DFT results

When Eu2FeP2 (P-3m1) is calculated with r²SCAN+rVV10, the cell volume V (10 atoms) is 216.4 Å³ and the volume per atom is 21.64 Å³.
When tetragonal NbHfGe$_{2}$O$_{8}$ (P422) is calculated with MACE-MPA-0 (machine-learned potential), the cell volume (12 atoms) is 123.1 Å³ and the volume per atom is 10.26 Å³.
We ran DFT-PBEsol on orthorhombic HfGe (Pnma) and found that its unit cell volume is 142.5 Å³, its number of atoms in the cell is 8 and its volume per atom is 17.81 Å³.
When LaMoN3 (Pna21) is calculated with DFT (r2SCAN), the volume of the unit cell is 276.4 Å³, the number of formula units Z is 4 and the volume per atom is 13.82 Å³.
We ran AM05 on monoclinic ZnMg$_{2}$Te$_{3}$ (Cc) and found that its cell volume (24 atoms) is 765.1 Å³.
We ran hybrid DFT (HSE06) on monoclinic Al$_{5}$Te$_{6}$ (C2/m) and found that its unit-cell volume is 564.6 Å³ and its number of atoms in the cell is 22.
We ran DFT-PBE on rhombohedral Mo$_{4}$Te$_{3}$ (R$\bar{3}$m) and found that its unit cell volume (hexagonal axes, Z = 3) is 421.5 Å³.
When tetragonal CdNi$_{5}$P (P4/mmm) is calculated with HSE12s+SOC, the unit cell volume (Z = 1) is 84.08 Å³.
We ran DFT-PBEsol on orthorhombic CdHg$_{2}$STe$_{2}$ (Imm2) and found that its unit cell volume (12 atoms) is 374.3 Å³ and its volume per atom is 31.19 Å³.
When Cd2OsO6 (P42/mnm) is calculated with DFT (r2SCAN), the unit cell volume (18 atoms) is 234.9 Å³ and the volume per atom is 13.05 Å³.
We ran DFT-PBEsol on hexagonal Au$_{3}$Pd (P$\bar{6}$m2) (remark: doubtful) and found that its conventional cell volume is 65.58 Å³ and its number of atoms in the cell is 4.
We ran GFN1-xTB (tight binding) on Al2In2GaP5 (Pm) and found that its volume of the conventional unit cell is 466.5 Å³, its number of formula units Z is 2 and its volume per atom is 23.33 Å³.
When Sr2Pt2In (C2/c) is calculated with DFT (r2SCAN), the conventional cell volume (20 atoms) is 503.6 Å³.
We ran DFT-PBEsol on cubic WSi (P2$_{1}$3) and found that its unit-cell volume is 114.0 Å³ and its number of atoms in the cell is 8.
We ran rev-vdW-DF2 on wurtzite BeSe and found that its unit cell volume is 68.93 Å³, its number of formula units Z is 2 and its volume per atom is 17.23 Å³.
We ran DFT (r2SCAN) on tetragonal Pd$_{7}$Ti$_{3}$ (P4/mmm) and found that its unit cell volume is 151.8 Å³ and its number of formula units Z is 1.